DFT results

| formula | symmetry | method | spin magnetization [T] |
|---|---|---|---|
| Ni2FeAl | I4/mmm | r2SCAN + spin-orbit coupling | 1.00 |
| AgPd<sub>2</sub>F<sub>6</sub> | C2/m | r2SCAN + spin-orbit coupling | 0.08 |